Computed values

[PBE] HfTiNi2Sn2 [Pmn2_1, #31]: unit-cell volume = 220.5 Å³, number of formula units Z = 2, volume per atom = 18.38 Å³
[SevenNet-l3i5 (machine-learned potential)] K4Pd2SO5 [Cm]: unit-cell volume (24 atoms) = 400.7 Å³
[r²SCAN] B19 TiNi [Pmma, #51]: unit-cell volume (Z = 2) = 53.27 Å³
[r²SCAN] BaNdO(BO3) [Pm, #6]: unit-cell volume = 641.8 Å³, number of atoms in the cell = 42, volume per atom = 15.28 Å³
[HSE06] SrIrSn [P4/nmm, #129]: unit-cell volume = 153.5 Å³, number of atoms in the cell = 6
[r²SCAN] ScInPbCl6 [P312, #149]: unit-cell volume = 285.6 Å³, number of formula units Z = 1
[PBEsol] K2CaI2Br2 [Cm, #8]: unit-cell volume = 509.1 Å³, number of atoms in the cell = 14
[LDA] rock-salt GaN [Fm-3m]: unit-cell volume = 73.00 Å³, number of formula units Z = 4, volume per atom = 9.125 Å³
[r²SCAN] TlIn3Se4 [I422]: unit-cell volume (Z = 2) = 457.3 Å³
[r²SCAN] HgSO4 [Pmn21]: unit-cell volume = 154.1 Å³, number of formula units Z = 2, volume per atom = 12.84 Å³
[PET-OMat-S (machine-learned potential)] Hf3Ti5N4 [Amm2, #38]: unit-cell volume = 326.6 Å³, number of formula units Z = 2, volume per atom = 13.61 Å³
[r²SCAN] Ta4MoIr5 [P4/mmm, #123]: unit-cell volume (Z = 1) = 156.0 Å³
[r²SCAN] La4AlSbSe2 [P2/m]: unit-cell volume = 252.3 Å³, number of formula units Z = 1
[PET-OMat-S (machine-learned potential)] Rh4AuIn3 [P4/mmm]: unit-cell volume = 133.9 Å³, number of formula units Z = 1
[r²SCAN+U] Mg3V2O7(OH)2 [P-3m1, #164]: unit-cell volume = 216.6 Å³, number of formula units Z = 1
[LDA] B4N3As [Pmm2]: unit-cell volume (8 atoms) = 85.15 Å³
[PET-OMat-S (machine-learned potential)] PbLaFe2O6 [R32]: unit-cell volume (hexagonal axes, 30 atoms) = 372.4 Å³
[r²SCAN] Mn4FeSn3 [P-31m]: unit-cell volume (16 atoms) = 278.2 Å³
[SevenNet-l3i5 (machine-learned potential)] W3CrO12 [P4/mmm, #123]: unit-cell volume = 225.5 Å³, number of formula units Z = 1
[r²SCAN+rVV10] LiAg2NpCl8 [P2/m, #10]: unit-cell volume (Z = 1) = 293.5 Å³, volume per atom = 24.46 Å³
[rVV10] HfSnSe2Te2 [P-3m1, #164]: unit-cell volume = 179.7 Å³, number of atoms in the cell = 6
[GFN1-xTB (tight binding)] PtNi3Si4 [Cmc21] (remark: doubtful: it relaxed to a cell whose proportions differ from the given one's by over 8%): unit-cell volume (Z = 4) = 467.3 Å³
[r²SCAN] NpCoSb2 [P4/nmm, #129]: unit-cell volume = 183.3 Å³, number of formula units Z = 2
[r²SCAN] CoAuSe2 [P2_1/m, #11]: unit-cell volume (8 atoms) = 157.8 Å³